{"compound": "SrGaAlTeSe3", "space_group": "Aem2", "system": "on the lattice of SrInAlTeSe3", "method": "PBEsol", "lowest q = 0 optical phonon frequency ν_opt (minus sign if imaginary) [cm^-1]": 43.67, "mean high-frequency relative permittivity": 6.817, "zero-frequency electronic refractive index (directional average)": 2.611}
{"compound": "Ho2Be2SiO7", "space_group": "P-421m", "system": "electrons", "method": "HSE06", "maximum PF/τ at 300 K [×10¹⁰ W/(m K² s)]": 3.0, "maximum PF/τ at 600 K [×10¹⁰ W/(m K² s)]": 8.0, "maximum PF/τ at 900 K [×10¹⁰ W/(m K² s)]": 13}
{"compound": "WC-type MoP (10-10) deposited on δ-Ni2Si (100)", "method": "r2SCAN+rVV10", "work of interfacial separation [J/m²]": 3.39, "smallest cross-interface atomic separation [Å]": 2.19, "contact potential [eV]": 0.845}
{"compound": "BaPt3As", "space_group": "Cmcm, orthorhombic", "method": "r²SCAN", "total DOS at the Fermi energy calculated with SOC [per eV per atom]": 0.47}
{"compound": "InGa2SbN4", "space_group": "R3m, rhombohedral", "method": "GFN1-xTB (tight binding)", "lowest q = 0 optical phonon frequency ν_opt (minus sign if imaginary) [cm^-1]": -70.74}
{"compound": "AlSb0.255P0.745", "space_group": "F-43m", "system": "random alloy", "method": "r2SCAN+rVV10", "enthalpy of mixing [meV atom⁻¹]": 45.5, "solid-solution interaction parameter W [eV per shared site]": 0.480, "ρ_calc [g/cc]": 3.01, "volume expansion relative to Vegard's rule [%]": -0.5}
{"compound": "LaY15O24", "space_group": "C2, monoclinic", "method": "r²SCAN", "peak electromechanical coupling k² of the shear thickness mode [%]": 0.1, "highest transverse thin-film piezoelectric coefficient e_31,f [C m⁻²]": 0.05, "maximum harvesting FOM (e_31,f)²/(ε_0ε_r) [GPa]": 0.02}
{"compound": "K2GeH6", "space_group": "P-3m1, trigonal", "system": "lattice fixed to that of K2SiH6", "method": "HSE06", "calculated lowest direct bandgap [eV]": 2.011}
{"compound": "Sc2SiTe5", "space_group": "P2/m, monoclinic", "method": "r2SCAN+rVV10", "ρ_calc [g/cc]": 5.17, "ΔE vs. competing phases [meV atom⁻¹]": 52, "atomization energy per atom [eV per atom]": 4.12}
{"compound": "Ag2PdSn", "space_group": "P21/m, monoclinic", "method": "PBEsol", "density of states N(E) averaged over approximately E_F ± 0.2 eV [states/eV per atom]": 0.352}
{"compound": "Ti2NiPdCu2Ga2", "space_group": "P-4m2, tetragonal", "method": "r²SCAN", "electronic DOS at the Fermi energy [per eV per atom]": 0.40}
{"compound": "hexagonal TaB2 (10-11) deposited on tetragonal Bi2O2Te (112)", "method": "r2SCAN+rVV10", "smallest cross-interface atomic separation [Å]": 2.21}